First-principles data

r2SCAN meta-GGA gives Bi₂ZnB₂O₇ (#32) a maximum longitudinal piezoelectric coefficient e33* of 0.63 C m⁻², a longitudinal piezoelectric d constant maximised over direction of 4.6 pC/N, a maximum shear piezoelectric charge constant of 7.3 pC/N, an absolute value of the hydrostatic piezoelectric modulus dh of 3.9 pC/N, a longitudinal g_max of 32.6 mV m/N and a maximum thickness-mode electromechanical coupling coefficient k_t² of 1.6 %.

r²SCAN+rVV10 and r²SCAN gives W₂SeS₃ (#187) a maximum longitudinal piezoelectric coefficient e33* of 0.00 C m⁻², a longitudinal piezoelectric d constant maximised over direction of 0.0 pC/N, a maximum shear piezoelectric charge constant of 0.0 pC/N, an absolute value of the hydrostatic piezoelectric modulus dh of 0.0 pC/N, a longitudinal g_max of 0.0 mV m/N and a maximum thickness-mode electromechanical coupling coefficient k_t² of 0.0 %.